First-principles data

According to r2SCAN, Mg2Rh3Ge2 (R3m, no. 160) has a formation energy of -0.56 eV per atom.
According to r2SCAN, B2ClBr5 (Pm, no. 6) (under 4 GPa pressure) has a calculated smallest direct gap of 3.984 eV.
According to HSE06, Ta3Cr (P4/mmm, no. 123) (biaxially strained by +1% in the (100) plane) has a lowest optical phonon at the zone centre (negative if imaginary) of 80.08 cm⁻¹.
According to r2SCAN+rVV10, Sr3AsP2 (P-62m, no. 189) has a field gradient Vzz (As) of 29.3 ×10²¹ V/m², a field gradient's asymmetry (As) of 0.00, a quadrupole coupling size (As) of 221 MHz, a highest NQR line (As) of 110 MHz, a field gradient Vzz (P) of 12.6 ×10²¹ V/m² and a field gradient's asymmetry (P) of 0.00.
According to r2SCAN+rVV10, BaAu2SnSb (I-4m2) has a mean Bader charge (Ba) of 1.34 e, a mean Bader charge (Au) of -0.85 e, a mean Bader charge (Sn) of 0.35 e and a mean Bader charge (Sb) of 0.00 e.
According to r2SCAN+rVV10 shifted to the HSE06 gap, Rb2Ge2S5 (C2/c, no. 15) has a refractive index at long wavelengths of 2.06, an electronic permittivity of 4.24, a refractive index at 589 nm of 2.14, a birefringence at long wavelengths of 0.021, a birefringence at 589 nm of 0.026 and a Abbe number of 17.
According to r2SCAN+D3(BJ), C20H20S2 (P-1) (remark: doubtful) has an electron effective mass of 2.33 electron masses.
According to rVV10, an isolated sheet of PbMnBr4 (P2/m, no. 10) (1-layer slab) has a cleavage energy of 0.24 J/m².